compound, symmetry, case, functional, result
GdAg2, I4/mmm, -, r²SCAN, modulus of rigidity (G) 28.4 GPa; modulus of elasticity in tension 76.1 GPa; Poisson's ratio 0.34; crystal density 9.49 g/cm^3; bulk modulus of elasticity 78.1 GPa; universal elastic anisotropy index 1.1
CuInHfSeS2, Cmcm, -, r²SCAN, electric field gradient (EFG) V_zz at selenium nuclei 4.80 ×10²¹ V/m²; asymmetry parameter η of the Se EFG tensor 0.35; electric field gradient (EFG) V_zz at sulfur nuclei 2.82 ×10²¹ V/m²; asymmetry parameter η of the S EFG tensor 0.09; absolute value of the nuclear quadrupole coupling constant of sulfur 4.74 MHz; max. NQR freq. (S) 2.37 MHz
Ba2Cu3AlGe4, "P-4m2, tetragonal", -, r²SCAN, absorptive part ε_2 of the interband dielectric function averaged from 800 to 2500 nm 21
Y3ScO6, Ia-3, Ni on Sc's site, r²SCAN with HSE06 band edges, luminescence band width at 300 K for capture of an electron by the defect with charge 0 0.70 eV
MgRuO4, "P2/c, monoclinic", -, r²SCAN, mean on-site interatomic force constant (IFC) for Mg 140 N/m; mean on-site interatomic force constant (IFC) for Ru 634 N/m; mean on-site interatomic force constant (IFC) for O 225 N/m
CsZr2N3, "P-3m1, trigonal", -, r²SCAN, enthalpy of formation -1.43 eV per atom
Ge(100) [Fd-3m] covered by Sr3Sn2O7(100) [Cmcm], -, -, r²SCAN+rVV10 with HSE06 band edges, valence band offset E_v(film) − E_v(substrate) -4.27 eV; conduction band offset E_c(film) − E_c(substrate) -0.811 eV
La3Pt2Cu2Si4, Immm, -, r²SCAN, bulk modulus B 105 GPa